Computed values

Cd$_{4}$S$_{2}$SeTe in No. 121; r²SCAN+rVV10; valence-band separation E$_{v1}$ − E$_{v2}$ 0.00 eV